Simulation summary

SrNb$_{2}$O$_{6}$ (strontium metaniobate) in P2$_{1}$/c, $\mathrm{V_{Nb}}$, atomic position 4e: 0.48, 0.03, 0.36 / hybrid DFT (HSE06) / charge-state transition level (0/−2) referenced to the VBM 2.40 eV / charge-state transition level (0/−2) under the CBM 2.13 eV / charge-state transition level (−2/−5) referenced to the VBM 2.41 eV / charge-state transition level (−2/−5) under the CBM 2.12 eV
MgS (magnesium sulfide) in R3m, T = 600 K / DFT (r2SCAN) / frequency at 50% cumulative lattice thermal conductivity 97 cm⁻¹ / frequency at 90% cumulative lattice thermal conductivity 191 cm⁻¹
ordered Sn$_{0.75}$Ge$_{0.25}$ in Pmn2$_{1}$ / DFT-PBEsol / D$_{calc}$ 5.63 g/cm³ / energy above the lowest-energy combination of other phases 67 meV/atom / total DOS at the Fermi energy 0.06 per eV per atom
GdYZr$_{2}$Sb$_{2}$ in I4mm / r2SCAN+rVV10 / magnitude of the spin contribution to the gadolinium magnetic moment in the presence of SOC 7.27 μB / magnitude of the spin contribution to the yttrium magnetic moment in the presence of SOC 0.15 μB